{"formula": "V3Cu", "sg": "Cmmm", "case": "at 20 GPa", "xc": "PBEsol+DMFT", "linear specific heat coefficient γ [mJ/(mol K²)]": 9.544}
{"formula": "BaRuIrGe2", "sg": "I-4m2", "xc": "PBEsol+DMFT", "linear specific heat coefficient γ [mJ/(mol K²)]": 4.720}
{"formula": "Au5InBi", "sg": "P4/mmm", "xc": "r²SCAN", "energy above the ground-state hull [meV per atom]": 70, "cohesive energy [eV atom⁻¹]": 3.13, "D(EF) [per eV per atom]": 0.33, "unrenormalized Sommerfeld coefficient γ0 [mJ/(mol K²)]": 5.46, "calculated density [g/cc]": 14.77, "E_form (SOC) [eV atom⁻¹]": 0.007}
{"formula": "In-substituted Ni3Sn4 (2 of 12 Sn sites)", "xc": "r²SCAN", "volume change relative to the constituent elements [%]": -12.0, "enthalpy of formation from the elements [eV/atom]": -0.235, "energy relative to competing phases [eV/atom]": 0.0079}
{"formula": "Mn3NiP4", "sg": "Pm", "xc": "PBEsol+DMFT", "linear specific heat coefficient γ [mJ/(mol K²)]": 15.208}
{"formula": "Sr3Pt8Bi", "sg": "R3m", "xc": "r²SCAN", "energy above the ground-state hull [meV per atom]": 40, "cohesive energy [eV atom⁻¹]": 5.17, "D(EF) [per eV per atom]": 0.53, "unrenormalized Sommerfeld coefficient γ0 [mJ/(mol K²)]": 15.0, "calculated density [g/cc]": 14.2, "E_form (SOC) [eV atom⁻¹]": -0.693}
{"formula": "NdRhZn", "sg": "Pnma", "xc": "r²SCAN", "energy above the ground-state hull [meV per atom]": 0.0, "D(EF) [per eV per atom]": 0.47, "unrenormalized Sommerfeld coefficient γ0 [mJ/(mol K²)]": 3.33, "calculated density [g/cc]": 8.71}
{"formula": "Mo2CrB2", "sg": "P4/mbm", "xc": "r²SCAN", "energy above the ground-state hull [meV per atom]": 0.0, "cohesive energy [eV atom⁻¹]": 5.85, "D(EF) [per eV per atom]": 0.44, "unrenormalized Sommerfeld coefficient γ0 [mJ/(mol K²)]": 5.20, "calculated density [g/cc]": 8.35}
{"formula": "NiRhAs6", "sg": "C2/m", "xc": "r²SCAN", "energy above the ground-state hull [meV per atom]": 31, "cohesive energy [eV atom⁻¹]": 3.74, "D(EF) [per eV per atom]": 0.39, "unrenormalized Sommerfeld coefficient γ0 [mJ/(mol K²)]": 7.28, "calculated density [g/cc]": 6.79}
{"formula": "WFe2Ni", "sg": "P4/mmm", "case": "at 5 GPa", "xc": "PBEsol+DMFT", "linear specific heat coefficient γ [mJ/(mol K²)]": 20.160}
{"formula": "NbRuCo4", "sg": "F-43m", "case": "+0.75% biaxial strain in the (111) plane", "xc": "PBEsol+DMFT", "linear specific heat coefficient γ [mJ/(mol K²)]": 75.72}
{"formula": "AgSc2Se4", "sg": "Fd-3m", "xc": "r²SCAN+rVV10", "energy above the ground-state hull [meV per atom]": 71, "cohesive energy [eV atom⁻¹]": 4.57, "D(EF) [per eV per atom]": 0.37, "unrenormalized Sommerfeld coefficient γ0 [mJ/(mol K²)]": 6.09, "calculated density [g/cc]": 4.96}
{"formula": "Zn2GaSbO6", "sg": "R3", "xc": "r²SCAN", "vib. entropy (50 K) [J/(mol K)]": 10, "vib. entropy (100 K) [J/(mol K)]": 43, "vib. entropy (200 K) [J/(mol K)]": 121, "vib. entropy (298 K) [J/(mol K)]": 189, "vib. entropy (600 K) [J/(mol K)]": 339, "vib. entropy (1000 K) [J/(mol K)]": 460}
{"formula": "SrV2F6", "sg": "P-31m", "xc": "r²SCAN+U", "vib. entropy (50 K) [J/(mol K)]": 20.7, "vib. entropy (100 K) [J/(mol K)]": 67.5, "vib. entropy (200 K) [J/(mol K)]": 160.2, "vib. entropy (298 K) [J/(mol K)]": 232.2, "vib. entropy (600 K) [J/(mol K)]": 376.2, "vib. entropy (1000 K) [J/(mol K)]": 488.7}
{"formula": "Ba2NiSbN", "sg": "P4/mmm", "xc": "r²SCAN+rVV10", "energy above the ground-state hull [meV per atom]": 89, "cohesive energy [eV atom⁻¹]": 4.19, "D(EF) [per eV per atom]": 0.32, "unrenormalized Sommerfeld coefficient γ0 [mJ/(mol K²)]": 3.80, "calculated density [g/cc]": 6.09, "E_form (SOC) [eV atom⁻¹]": -0.806}
{"formula": "TiRuPtAl", "sg": "P4mm", "xc": "r²SCAN", "S(298.15 K) [J/(mol K)]": 124.20}